DFT results

trigonal HfVInC (P3̄m1, trigonal) | PET-OMAD-S (machine-learned potential) (remark: without LO-TO splitting) | top optical phonon 657 cm⁻¹
hexagonal YVO₃ (P6₃mc, hexagonal) | r2SCAN+U | density 4.89 g/cm³ | energy above competing phases 131 meV/atom
rhombohedral Bi₆O₈S (R3̄, rhombohedral), O vacancy, site 6c at 0 0 0.4 | DD-RSH-CAM (remark: further charges may be stable; The perfect crystal gains by a distortion that a defect or a carrier set off in another calculation, so it is probably unstable at 0 K, and these numbers are for the undistorted form) | transition level above valence band (+2/0) 2.77 eV | transition level below conduction band (+2/0) 0.55 eV
tetragonal VMnGa (I4mm, tetragonal) | optB88-vdW | energy of formation -0.2 eV per atom
YScAg2 (P4/mmm) | r2SCAN meta-GGA | energy of formation -0.3 eV per atom
NbAu (P4/mmm), +2% biaxial strain in the (001) plane | v2-sregTM | density of states within about 0.2 eV of the Fermi level 0.790 states/eV per atom | mean Fermi velocity 5.292 10⁵ m/s
orthorhombic Ti₄Ni₂P₃ (Amm2, orthorhombic) | r2SCAN meta-GGA | nearest neighbours (Ni–P) 2.30 Å | nearest neighbours (Ti–P) 2.42 Å
orthorhombic InGa₂NAs₂ (Imm2, orthorhombic), Si at the Ga position (next to 4 As), 10% Si | HSE06 hybrid DFT | density of states within about 0.4 eV of the Fermi level 0.110 states/eV per atom
monoclinic In₂Cr₂TiS₆ (C2/m, monoclinic) | r2SCAN meta-GGA | mean Bader charge (In) 0.76 e | mean Bader charge (Cr) 1.40 e | mean Bader charge (Ti) 1.87 e | mean Bader charge (S) -1.03 e
monoclinic SbTeI (C2/m, monoclinic), holes in the valence band | HSE06 + SOC | Seebeck coefficient at 300 K (doping 1e+18 per cm³) 529 μV/K | Seebeck coefficient at 300 K (doping 1e+19 per cm³) 333 μV/K | Seebeck coefficient at 300 K (doping 1e+20 per cm³) 155 μV/K | Seebeck coefficient at 300 K (doping 1e+21 per cm³) 53 μV/K
fluorite-type PtAl₂ | SCAN+rVV10 | calculated band gap 0.0 eV [observed: band gap 0 eV (a metal, no gap)]
Ni2Cu3Al4In (Cm) | r2SCAN meta-GGA | energy of formation -0.3 eV per atom